Calculated properties

Calculations on monoclinic LuYO₂(O₂) (#8) (element: O, site: O3) with the Bethe-Salpeter equation for an X-ray absorption spectrum (on r2SCAN's bands) (remark: at one of O's 4 sites) yield a Bethe–Salpeter O 1s photoabsorption cross section at the lowest-energy peak of 5.45 Mb.